With r2SCAN, we obtain for Mg$_2$Nb$_2$Zr (space group I4/mmm, #139) (cell parameters taken from Mg$_2$Hf$_2$Zr) a lowest optical phonon at the zone centre (negative if imaginary) of 40.47 cm⁻¹.

Calculations on KMg$_4$P$_3$ (space group P4/mmm, #123) with AM05 yield a lowest optical phonon at the zone centre (negative if imaginary) of 36.60 cm⁻¹.

With PBEsol, we obtain for Sr2Ni2Ru2Si3Ge (space group C2) (+1.5% biaxial strain in the (001) plane) a lowest optical phonon at the zone centre (negative if imaginary) of 107.3 cm⁻¹.

Calculations on Cu2GaAlS3Se (space group P1) with r2SCAN yield a lowest optical phonon at the zone centre (negative if imaginary) of 75.35 cm⁻¹.

Calculations on chalcopyrite CuInS$_2$ (space group I$\bar{4}$2d, #122) with PBEsol yield a lowest optical phonon at the zone centre (negative if imaginary) of 72.39 cm⁻¹, a mean lattice thermal conductivity at 300 K of 11.77 W/(m K), a lattice thermal conductivity across the c axis at 300 K of 11.55 W/(m K), a lattice thermal conductivity along the c axis at 300 K of 12.21 W/(m K) and a mean lattice thermal conductivity at 300 K with a single isotope of each element of 11.84 W/(m K). In the lab, it shows a thermal conductivity of 0.037 W/(cm K) (chalcopyrite).

With r2SCAN, we obtain for CuInSb (space group Fmmm, #69) a lowest optical phonon at the zone centre (negative if imaginary) of 45.22 cm⁻¹.

With PBEsol, we obtain for W (space group Pm$\bar{3}$n, #223) (under biaxial strain of +0.75% in the (001) plane) a lowest optical phonon at the zone centre (negative if imaginary) of 97.16 cm⁻¹.

With PET-OMat-S (machine-learned potential), we obtain for NbIrCo$_2$ (space group P4/mmm, #123) (under biaxial strain of +0.8% in the (110) plane) a lowest optical phonon at the zone centre (negative if imaginary) of 134.4 cm⁻¹.

With r2SCAN, we obtain for Pd$_3$TeS$_3$Se$_2$ (space group Cm, #8) a lowest optical phonon at the zone centre (negative if imaginary) of 77.35 cm⁻¹.

Calculations on Cs$_2$SF$_4$Cl$_2$ (space group I4/m, #87) (cell parameters taken from Cs$_2$SeF$_4$Cl$_2$) with PBEsol yield a lowest optical phonon at the zone centre (negative if imaginary) of 25.74 cm⁻¹, a mean electronic relative permittivity of 2.462, a long-wavelength refractive index (mean over directions) of 1.569 and a birefringence (extraordinary less ordinary index) of 0.187.

Calculations on Zn2Ga2O5 (space group R3m) (+3% biaxial strain in the (10-10) plane) with MACE-MPA-0 (machine-learned potential) yield a lowest optical phonon at the zone centre (negative if imaginary) of 48.93 cm⁻¹.

With r2SCAN+D3(BJ), we obtain for ordered Sb$_2$Te$_{0.5}$Se$_{2.5}$ (space group Cm, #8) a lowest optical phonon at the zone centre (negative if imaginary) of 37.73 cm⁻¹.

Calculations on C$_2$H$_8$IN (space group C2/m, #12) (at a pressure of 4.5 GPa) with HSE06+D3(BJ) yield a lowest optical phonon at the zone centre (negative if imaginary) of 37.45 cm⁻¹.

Calculations on Sr$_6$TiO$_8$ (space group Fm$\bar{3}$m, #225) with r2SCAN yield a lowest optical phonon at the zone centre (negative if imaginary) of 72.66 cm⁻¹, a mean lattice thermal conductivity at 300 K of 4.178 W/(m K) and a mean lattice thermal conductivity at 300 K with a single isotope of each element of 4.189 W/(m K).

Calculations on MgAl$_2$Se$_4$ (space group I$\bar{4}$2m, #121) (under biaxial strain of +3% in the (001) plane) with r2SCAN+D3(BJ) yield a lowest optical phonon at the zone centre (negative if imaginary) of 97.14 cm⁻¹, a mean electronic relative permittivity of 5.028, a long-wavelength refractive index (mean over directions) of 2.242 and a birefringence (extraordinary less ordinary index) of -0.086.

Calculations on Ba2AgP (space group R3m) with PBEsol yield a lowest optical phonon at the zone centre (negative if imaginary) of 57.95 cm⁻¹.